DFT results

Q: What does revPBE+D3 give for rutile TiO2 (space group P42/mnm)?
A: The isotropic shear modulus is 105 GPa, the isotropic Young's modulus is 271 GPa, the isotropic Poisson's ratio is 0.294, the elastic constant C11 is 262 GPa, the elastic constant C12 is 197 GPa and the elastic constant C13 is 154 GPa.
Experimentally, it has a shear modulus of 111 GPa (rutile), a Young's modulus of 283 GPa (rutile, ceramic), a Poisson's ratio of 0.28 (296 K, purity 99.6%, sample density 4.01 g/cm3), a C11 of 270 GPa (rutile, single crystal), a C12 of 177.96 GPa (rutile, single crystal, 298 K) and a C13 of 149.6 GPa (rutile, single crystal, 298 K, adiabatic).